Calculated properties

We ran HSE06 on As2Se2S in R-3m and found that its calculated lowest direct bandgap is 0.86 eV and its calculated band gap including spin-orbit coupling is 0.79 eV. Experimentally, As2Se2S (amorphous) has an optical gap of 1.62 eV (298 K, glass; edge at 15% transmission, 0.178 cm thick (absorption about 8 cm-1), optical transmission). When the Zr(0001)/1L GeSe junction is calculated with r2SCAN+rVV10 (remark: the sheet didn't stay whole), the W$_{ad}$ (unrelaxed) is 4.58 J m-2, the WF of the contact is 4.30 eV and the sheet-induced vacuum level shift is 0.599 eV. When a BaBi$_2$Nb$_2$O$_9$(102) slab in I4/mmm (NbO$_3$-terminated, with Bi beneath) is calculated with r2SCAN, the specific surface energy is 1.35 J m-2. We ran r2SCAN on Na$_2$Mg$_2$AsP in P4mm and found that its lattice vibrational free energy at 50 K is 34 meV atom⁻¹, its lattice vibrational free energy at 100 K is 31 meV atom⁻¹, its lattice vibrational free energy at 200 K is 14 meV atom⁻¹, its lattice vibrational free energy at 298 K is -14 meV atom⁻¹, its lattice vibrational free energy at 600 K is -142 meV atom⁻¹ and its lattice vibrational free energy at 1000 K is -370 meV atom⁻¹. When MoWFe$_8$ in Cmmm is calculated with EAM (force field), the transverse elastic wave velocity in the polycrystal is 2.983 km s⁻¹ and the Debye temperature from elastic wave velocities is 428.1 K. We ran r2SCAN on MgNi$_2$ in Pnma and found that its Debye temperature from elastic wave velocities is 436.5 K. When a ScAg$_3$(021) slab in Pmmn is calculated with r2SCAN, the work function φ is 4.00 eV. When Ba$_2$LaTeO$_6$ in I4/m is calculated with r2SCAN, the ε$_2$^inter(0.5 eV) is 0.00, the ε$_2$^inter(0.75 eV) is 0.00, the ε$_2$^inter(1 eV) is 0.00, the ε$_2$^inter(1.25 eV) is 0.00, the ε$_2$^inter(1.5 eV) is 0.00 and the ε$_2$^inter(2 eV) is 0.00.